With GGA-PBEsol, we obtain for La6Pt4NiAuIn6 (#189) a cell volume V (18 atoms) of 415.9 Å³.

With GAM, we obtain for alpha-strontium monoaluminate a cell volume V (Z = 4) of 398.9 Å³ and a volume per atom of 14.25 Å³.

Calculations on Cr4AlGeC2 (#187) with GGA-PBEsol yield a cell volume V of 86.54 Å³, a number of atoms in the cell of 8 and a volume per atom of 10.82 Å³.

Calculations on Pt2Ni3Ge4 (P3m1) with GGA-PBEsol yield a cell volume V of 130.9 Å³ and a number of atoms in the cell of 9.